* KPo2Sc in P63/mmc: r2SCAN cell volume 282.3 Å³, number of atoms in the cell 8
* Ba4Zn3AgGe4 in I-42m: PBEsol cell volume 617.0 Å³, number of atoms in the cell 24